Computed values

Task: estimate the r2SCAN meta-GGA result for CaZn(AsO<sub>4</sub>)(OH) (space group P2<sub>1</sub>2<sub>1</sub>2<sub>1</sub>, No. 19) (remark: signs depend on the cell's orientation).
Answer: linear electro-optic coefficient r<sub>41</sub> 0.07 pm/V, linear electro-optic coefficient r<sub>52</sub> 0.05 pm/V and linear electro-optic coefficient r<sub>63</sub> 0.03 pm/V

Q: What does r2SCAN meta-GGA give for Mg2InNbN4 (space group Pmn21) (remark: signs depend on the cell's orientation)?
A: The linear electro-optic coefficient r<sub>51</sub> is -1.23 pm/V, the linear electro-optic coefficient r<sub>13</sub> is -0.97 pm/V, the linear electro-optic coefficient r<sub>23</sub> is -0.77 pm/V, the linear electro-optic coefficient r<sub>42</sub> is -0.75 pm/V and the linear electro-optic coefficient r<sub>33</sub> is 0.03 pm/V.